{"formula": "rock-salt lithium bromide", "sg": "No. 225", "xc": "PBEsol", "ν (Hill average)": 0.230, "longitudinal acoustic velocity (polycrystalline average) [km/s]": 3.869, "transverse sound velocity v_t of the polycrystalline aggregate [km/s]": 2.292, "elastic Debye temperature θ_D [K]": 279.4, "experiment": "Poisson's ratio 0.255 (NaCl structure, polycrystal, 298 K, Voigt-Reuss-Hill average of single-crystal constants, from single-crystal elastic constants), longitudinal speed of sound 3.613 km/s (rock salt, 300 K, Hill average of single-crystal elastic constants, ultrasonic pulse), transverse speed of sound 2.083 km/s (rock salt, 295 K, Hill average of single-crystal elastic constants, ultrasonic pulse), Debye temperature 340 K"}